Calculated properties

At the DFT-r2SCAN level, intermetallic CaPd2Ga [No. 166] shows an unscreened Drude plasma energy of 6.81 eV, a minimum Drude plasma frequency over polarization directions of 4.83 eV, a lowest plasmon frequency of 10.97 eV, a plasmonic figure of merit −ε′/ε″ at 633 nm of 0.61 and a percentage of solar radiation absorbed by an opaque slab of 32 %.
According to r2SCAN+rVV10, CoTeS [No. 156] has an unscreened Drude plasma energy of 4.41 eV, a minimum Drude plasma frequency over polarization directions of 2.89 eV, a lowest plasmon frequency of 6.78 eV, a percentage of solar radiation absorbed by an opaque slab of 46 %, a daylight transmittance of a 10 nm film of 23 % and a hyperbolic window width of 0.00 eV.
According to DFT-r2SCAN, MgTiRh2 [Fm-3m] has an unscreened Drude plasma energy of 2.33 eV, a lowest plasmon frequency of 16.26 eV, a percentage of solar radiation absorbed by an opaque slab of 42 %, a daylight transmittance of a 10 nm film of 26 % and an absorptive part ε2 of the interband dielectric function averaged from 800 to 2500 nm of 55.
At the DFT-r2SCAN level, intermetallic SrCaPtZn [No. 38] shows an unscreened Drude plasma energy of 3.87 eV, a minimum Drude plasma frequency over polarization directions of 3.06 eV, a lowest plasmon frequency of 6.67 eV, a plasmonic figure of merit −ε′/ε″ at 633 nm of 0.21, a percentage of solar radiation absorbed by an opaque slab of 43 % and a daylight transmittance of a 10 nm film of 39 %.
According to DFT-r2SCAN, yttrium nickel phosphide (YNi4P2) [No. 136] has an unscreened Drude plasma energy of 2.82 eV, a minimum Drude plasma frequency over polarization directions of 2.60 eV, a lowest plasmon frequency of 19.55 eV, a plasmonic figure of merit −ε′/ε″ at 633 nm of 0.24, a percentage of solar radiation absorbed by an opaque slab of 43 % and a daylight transmittance of a 10 nm film of 36 %.
According to DFT-r2SCAN, HfZr4Ru5 [P4/mmm] has an unscreened Drude plasma energy of 4.57 eV, a minimum Drude plasma frequency over polarization directions of 4.38 eV, a lowest plasmon frequency of 12.37 eV, a percentage of solar radiation absorbed by an opaque slab of 45 %, a daylight transmittance of a 10 nm film of 22 % and a hyperbolic window width of 0.00 eV.
At the DFT-r2SCAN level, BaAgIn2Ge [Imm2] shows an unscreened Drude plasma energy of 3.79 eV, a minimum Drude plasma frequency over polarization directions of 2.79 eV, a lowest plasmon frequency of 11.15 eV, a percentage of solar radiation absorbed by an opaque slab of 45 %, a daylight transmittance of a 10 nm film of 21 % and a hyperbolic window width of 0.07 eV.
According to DFT-r2SCAN, intermetallic MgAg5 [No. 155] has an unscreened Drude plasma energy of 8.18 eV, a minimum Drude plasma frequency over polarization directions of 8.04 eV, a lowest plasmon frequency of 7.31 eV, a plasmonic figure of merit −ε′/ε″ at 633 nm of 4.4, a percentage of solar radiation absorbed by an opaque slab of 11 % and a daylight transmittance of a 10 nm film of 44 %.